Computed values

TaSe2 [R-3m] | r2SCAN+D3(BJ) | volume of the unit cell (hexagonal axes): 201.7 Å³ | number of formula units Z: 3 | volume per atom: 22.41 Å³
Ti3Ta3Al2C4 [P3m1, #156] | MACE-MPA-0 (machine-learned potential) | volume of the unit cell (Z = 1): 156.0 Å³ | volume per atom: 13.00 Å³
HfZr2S6 [Immm, #71] | PBEsol | volume of the unit cell (18 atoms): 353.1 Å³ | volume per atom: 19.62 Å³
Hf16Ta2CdGa4C12Bi4 [P-3m1, #164] | r2SCAN+rVV10 | volume of the unit cell: 635.7 Å³ | number of formula units Z: 1
C2CuN2Se2 [C2/m, #12] | HSE06+D3(BJ) | volume of the unit cell (Z = 2): 246.3 Å³
RuVF6 [P-1, #2] | r2SCAN+U | volume of the unit cell: 98.72 Å³ | number of formula units Z: 1
Mo2S3Te [P3m1, #156] | r2SCAN+rVV10 | volume of the unit cell (6 atoms): 118.3 Å³
CuSn2As3 [Cc, #9] | r2SCAN | volume of the unit cell (Z = 4): 613.7 Å³
Ca2TiSnO6 [P4/mmm, #123] | PBE | volume of the unit cell: 126.1 Å³ | number of formula units Z: 1
CoNi2Si6 [P-3m1] | SevenNet-l3i5 (machine-learned potential) | volume of the unit cell (Z = 1): 118.0 Å³ | volume per atom: 13.11 Å³
PbSiGe2 [P3m1, #156] | PBE | volume of the unit cell: 327.0 Å³ | number of atoms in the cell: 12 | volume per atom: 27.25 Å³
marcasite-type OsSb2 | optB86b-vdW | volume of the unit cell (6 atoms): 130.5 Å³
BaCaTaNbO6 [F-43m, #216] | LDA | volume of the unit cell (40 atoms): 513.2 Å³ | volume per atom: 12.83 Å³
SrTl2In2 [I4/mmm, #139] | r2SCAN | volume of the unit cell: 308.3 Å³ | number of atoms in the cell: 10
LiAlSiS4 [P222, #16] | r2SCAN | volume of the unit cell: 439.5 Å³ | number of formula units Z: 3
MgHf2C [P63/mmc, #194] | PBEsol | volume of the unit cell (8 atoms): 142.8 Å³ | volume per atom: 17.85 Å³
Pb4HgZnTe6 [P3m1, #156] | HSE06 | volume of the unit cell (12 atoms): 497.0 Å³
Y3Ag2Al [P-3m1] | r2SCAN | volume of the unit cell (6 atoms): 143.1 Å³ | volume per atom: 23.86 Å³
Y2FeCo3 [P63/mmc, #194] | r2SCAN | volume of the unit cell (12 atoms): 191.3 Å³
Sc4ZrFe5 [P4/mmm, #123] | PBEsol | volume of the unit cell (10 atoms): 148.4 Å³
TiSiO4 [I41/a] | mBEEF | volume of the unit cell (24 atoms): 213.2 Å³
CdAuGa [Pnma, #62] | PBEsol | volume of the unit cell: 222.8 Å³ | number of formula units Z: 4 | volume per atom: 18.56 Å³
FeRhCoSi [F-43m] | HSE06 | volume of the unit cell (16 atoms): 197.8 Å³
alpha-Fe2O(PO4) | r2SCAN+U | volume of the unit cell: 358.4 Å³ | number of atoms in the cell: 32